First-principles data

According to r²SCAN, Ba6N2BiSb in P-6m2 has a unit cell volume (10 atoms) of 338.3 Å³ and a volume per atom of 33.83 Å³.
At the r²SCAN level, CdSnO2 in P4/nmm shows a unit cell volume (8 atoms) of 159.3 Å³.
At the GGA-PBE level, LiMgHf2Ge2 in P-4m2 shows a unit cell volume (Z = 1) of 107.8 Å³.
At the rev-vdW-DF2 level, TiLi2N2 in P-3m1 shows a unit cell volume (Z = 1) of 44.46 Å³.